LaScSi in No. 139 | r2SCAN+rVV10 | conventional cell volume (12 atoms) 305.3 Å³
Cu$_{2}$ZnSnS$_{3}$Se in No. 9 | MACE-MPA-0 (machine-learned potential) | conventional cell volume (32 atoms) 679.5 Å³
PbSi$_{7}$C$_{4}$Ge$_{4}$ in No. 156 | PET-OMAD-S (machine-learned potential) | conventional cell volume 246.9 Å³ | number of formula units Z 1
Ag2GeWSe6 in R3 | DFT-PBEsol | conventional cell volume (hexagonal axes, Z = 3) 661.9 Å³
SrCaGe$_{2}$ in No. 38 | SOGGA | conventional cell volume (8 atoms) 207.0 Å³
BaNa$_{2}$S$_{2}$ in No. 164 | MACE-MPA-0 (machine-learned potential) | conventional cell volume (5 atoms) 138.6 Å³
GaIrSe in Pmn21 | DFT (r2SCAN) | conventional cell volume (Z = 2) 106.1 Å³
GdTi$_{3}$F$_{15}$ in No. 160 | PBE+U | conventional cell volume (hexagonal axes) 770.6 Å³ | number of atoms in the cell 57
Cu$_{4}$CoAl$_{5}$ in No. 123 | EAM (force field) | conventional cell volume (Z = 1) 137.9 Å³ | volume per atom 13.79 Å³
tetragonal double perovskite Sr$_{2}$GaSbO$_{6}$ | DFT-PBEsol | conventional cell volume (Z = 2) 243.6 Å³ | volume per atom 12.18 Å³
Rb$_{2}$HfSb$_{2}$O$_{6}$ in No. 166 | hybrid DFT (HSE06) | conventional cell volume (hexagonal axes, 33 atoms) 615.4 Å³
Ga$_{3}$InAlN$_{5}$ in No. 160 | DFT (LDA) | conventional cell volume (hexagonal axes, 30 atoms) 289.8 Å³
LiSr$_{4}$Si$_{4}$N$_{8}$F in No. 104 | DFT (r2SCAN) | conventional cell volume (36 atoms) 477.7 Å³
CsAgRuCl$_{6}$ in No. 149 | DFT (r2SCAN) | conventional cell volume (9 atoms) 293.0 Å³ | volume per atom 32.56 Å³
La$_{2}$NCl in No. 166 | HSE03+SOC | conventional cell volume (hexagonal axes) 262.0 Å³ | number of atoms in the cell 12
Ti$_{3}$Si in No. 223 | DFT (r2SCAN) | conventional cell volume (Z = 2) 124.6 Å³